DFT results

ZrO2 in Cmcm | PBE | unit cell volume 811.4 Å³ | number of formula units Z 12
MgCdCu2O4 in R3m | PET-OMat-S (machine-learned potential) | unit cell volume (hexagonal axes) 311.0 Å³ | number of formula units Z 3 | volume per atom 12.96 Å³